Computed values

We ran DFT-PBEsol on Sc3AlO6 in R-3 and found that its volume of the conventional unit cell (hexagonal axes, Z = 6) is 653.4 Å³.
When wurtzite cadmium selenide is calculated with rSCAN, the cell volume V (Z = 2) is 115.8 Å³ and the volume per atom is 28.95 Å³.
When Ta₂NbCN₂ in Amm2, orthorhombic is calculated with DFT-PBE, the cell volume (12 atoms) is 141.3 Å³ and the volume per atom is 11.77 Å³.
We ran GAM on Rb3ScAl2Sb3H3 in R3 and found that its unit cell volume (hexagonal axes, Z = 3) is 1084 Å³ and its volume per atom is 30.10 Å³.
When URuP in Pnma, orthorhombic is calculated with DFT (r2SCAN), the cell volume is 205.8 Å³ and the number of formula units Z is 4.
We ran rev-vdW-DF2 on Sn₂CuO₃ in P2₁/m, monoclinic and found that its volume of the unit cell (12 atoms) is 215.0 Å³.
We ran SevenNet-0 (machine-learned potential) on TiPdPtAu in I-4m2, tetragonal and found that its cell volume V is 127.3 Å³ and its number of atoms in the cell is 8.
We ran r2SCAN+rVV10 on Ba₁₀N₅IBr₄ in R-3m, rhombohedral and found that its unit cell volume (hexagonal axes) is 1757 Å³ and its number of formula units Z is 3.
We ran DFT-PBEsol on HfTiRhCu3 in P4mm and found that its volume of the unit cell (6 atoms) is 85.37 Å³ and its volume per atom is 14.23 Å³.
We ran DFT (r2SCAN) on LiAcAgGe₂ in I-4m2, tetragonal and found that its conventional cell volume (10 atoms) is 216.0 Å³.
We ran DFT-PBEsol on Mn₂IrB₂ in Cmmm, orthorhombic and found that its cell volume is 93.44 Å³ and its number of formula units Z is 2.
When Ru₂AsSi in Fm-3m, cubic is calculated with DFT (LDA), the volume of the conventional unit cell (Z = 4) is 208.5 Å³.
We ran HSEsol on W₅MoNi₂ in P-4m2, tetragonal and found that its unit cell volume is 113.3 Å³ and its number of formula units Z is 1.
We ran DFT (r2SCAN) on FeAs3 in Im-3 and found that its unit-cell volume (Z = 8) is 574.4 Å³ and its volume per atom is 17.95 Å³.
When Ba₇CaAs₁₆S₃₂ in P1, triclinic is calculated with HSEsol, the conventional cell volume is 1454 Å³ and the number of formula units Z is 1.
When Janus PtSSe in P3m1, trigonal is calculated with PBE+D3(BJ), the unit cell volume is 55.13 Å³ and the number of atoms in the cell is 3.
We ran PET-OMat-S (machine-learned potential) on Ga₄PSb₃ in Cm, monoclinic and found that its cell volume is 442.7 Å³ and its number of formula units Z is 2.
We ran DFT (r2SCAN) on WMoRe₄C₄ in P-6m2, hexagonal and found that its volume of the unit cell is 110.6 Å³ and its number of formula units Z is 1.
When ZrFeC in P-62m, hexagonal is calculated with DFT (r2SCAN), the cell volume V is 104.0 Å³ and the number of formula units Z is 3.
We ran DFT-PBEsol on Pt₂Pb₃Se₃Te₂ in R-3m, rhombohedral and found that its unit cell volume (hexagonal axes, 30 atoms) is 747.0 Å³.
We ran DFT (r2SCAN) on Ir₂PtInSn₂ in Amm2, orthorhombic and found that its volume of the conventional unit cell (12 atoms) is 240.4 Å³.
When Co₈Cu in I4/mmm, tetragonal is calculated with DFT-PBEsol, the unit cell volume (18 atoms) is 188.9 Å³.
When BaPtZn₂Sn in I4mm, tetragonal is calculated with hybrid DFT (HSE06), the cell volume V (Z = 2) is 235.5 Å³ and the volume per atom is 23.55 Å³.
When NbReS₂Se₂ in P3m1, trigonal is calculated with PBE+D3(BJ), the cell volume is 113.2 Å³ and the number of atoms in the cell is 6.
We ran DFT (r2SCAN) on Y3Rh5Ga2 in R-3m and found that its unit cell volume (hexagonal axes) is 1576 Å³, its number of atoms in the cell is 90 and its volume per atom is 17.51 Å³.
We ran PET-OMAD-S (machine-learned potential) on Rh₂PdAuNi₄Ge₄ in I4mm, tetragonal and found that its unit-cell volume is 316.8 Å³ and its number of formula units Z is 2.
When MnTlAs in P4/nmm, tetragonal is calculated with DFT (r2SCAN), the unit-cell volume is 147.7 Å³ and the number of formula units Z is 2.
When Lu₂FeC₄ in Ibam, orthorhombic is calculated with DFT (r2SCAN), the volume of the unit cell is 336.6 Å³ and the number of formula units Z is 4.
When Rh₂AgCu₃ in P4/mmm, tetragonal is calculated with DFT-PBEsol, the unit-cell volume (6 atoms) is 78.30 Å³.
We ran vdW-DF3-opt2 on perovskite potassium zinc fluoride in Pm-3m, cubic and found that its conventional cell volume (5 atoms) is 67.30 Å³ and its volume per atom is 13.46 Å³.
We ran DFT-PBE on Li7Sc2Zn3 in P4/mmm and found that its unit cell volume (12 atoms) is 224.0 Å³ and its volume per atom is 18.67 Å³.
We ran PBE+D3 on zinc telluride and found that its volume of the unit cell is 227.6 Å³ and its number of atoms in the cell is 8.